Simulation summary

amorphous germanium-antimony-tellurium (22.2 at.% Ge, 22.2 at.% Sb and 55.6 at.% Te) by r2SCAN+rVV10 (remark: a learned potential made the glass; this method failed its lab check; its conductivities tend to be low) => AF thermal conductivity at 600 K 0.161 W/mK
zircon-type ScPO₄, conduction electrons by r2SCAN with spin–orbit coupling => 600 K Seebeck coefficient when doped to 1e+18 carriers per cubic centimeter -864 uV/K, 600 K Seebeck coefficient when doped to 1e+19 carriers per cubic centimeter -666 uV/K, 600 K Seebeck coefficient when doped to 1e+20 carriers per cubic centimeter -467 uV/K, 600 K Seebeck coefficient when doped to 1e+21 carriers per cubic centimeter -267 uV/K
LaC [C2/m] by r2SCAN+rVV10 => (ρλ)_max (worst transport axis) 32.2 ×10⁻¹⁶ Ω m²
BaPdBi [P6̄m2] by r2SCAN+rVV10 => rigidity modulus 17.3 GPa, modulus of elasticity 46.7 GPa, transverse contraction ratio 0.35, density ρ 8.06 g/cc, bulk modulus 47.1 GPa, A^U 0.63
chalcopyrite CdSiAs2 [I-42d] by hybrid DFT (HSE06) => enthalpy of formation -0.2 eV atom⁻¹; vs lab value: formation enthalpy = -74.5 kJ/mol
Ba₃TiO₅ [I4/mcm], 2p core orbital of titanium, reference: titanium, in space group 194 by DFT (r2SCAN) => EB measured from E_VBM 455.15 eV, core-level binding energy shift 1.35 eV, core-level shift in the initial-state approximation -1.01 eV, screening correction to the initial-state core-level shift 2.36 eV
RhInGa₂ [Cmcm] by DFT (r2SCAN) => electron occupation of the 4d subshell per rhodium atom 8.4, occupied Rh 4d band centre relative to EF -2.92 eV, electron occupation of the 5s subshell per indium atom 1.1, occupied In 5s band centre relative to EF -5.43 eV, electron occupation of the 5p subshell per indium atom 1.7, occupied In 5p band centre relative to EF -4.29 eV
Sm2Te5 [Cmcm] by r2SCAN+rVV10 => reflection dip wavelength λ_dip 530 nm, R at the reflectance dip 24 %
Fe₃N [C222₁], neutral nitrogen-site vacancy (V_N), N-rich by DFT (r2SCAN) => energy of formation with atoms fixed at their unrelaxed positions 0.82 eV, change in total magnetization 0.2 Bohr magnetons
Ag₂MnSnS₄ [I4̄], at 300 K by DFT (r2SCAN) => intragranular κ_lat along the a axis (grain size 100 nm) 0.62 W/mK, phonon thermal conductivity in the b direction inside one 100 nm grain 0.62 W/mK, lattice thermal conductivity along the c axis within a single 100 nm grain 0.55 W/mK
HfZrS₆ [Pm] by r2SCAN+rVV10 shifted to the HSE06 gap => theoretical blueshift of the absorption onset from the bandgap 0.35 eV, direct-transition absorption onset at α = 10 × 10⁴ cm⁻¹ 2.72 eV, direct optical absorption coefficient α at λ = 589 nm 0.30 per μm, maximum theoretical PV efficiency for a 0.5-micrometer-thick absorber (direct absorption only) 15.1 %
ScMg₂Ir [Cmcm] by DFT (r2SCAN) => rigidity modulus 29.0 GPa, modulus of elasticity 78.2 GPa, transverse contraction ratio 0.35, density ρ 6.06 g/cc, bulk modulus 84.4 GPa, A^U 3.2
Ti₂MoAl [Fm3̄m] by DFT (r2SCAN) => perceptual lightness L* 79, CIELAB a* -1, colour coordinate b* 1, CIELAB chroma C* 1
delafossite PtCoO₂ (011̄2)/fcc Cu (100) junction, coincidence cell 4 by r2SCAN+rVV10 => work of separation 2.47 J/m^2, shortest interatomic distance across the interface 1.92 Å, work function of PtCoO₂ minus that of Cu 0.440 eV
BaMn(CO₃)F₂ [P6₃/m] by r2SCAN+U => single-axis rms displacement u_rms (Ba, 298 K) 0.101 Å, single-axis rms displacement u_rms (Mn, 298 K) 0.102 Å, single-axis rms displacement u_rms (C, 298 K) 0.091 Å, single-axis rms displacement u_rms (O, 298 K) 0.113 Å, single-axis rms displacement u_rms (F, 298 K) 0.129 Å
Tl₂AuTaS₄ [Fddd] by r2SCAN+rVV10 => Vzz(S) 8.53 ×10²¹ V/m², ηQ(S) 0.10, magnitude of the S quadrupole coupling constant 14.3 MHz, highest ν_NQR(S) 7.17 MHz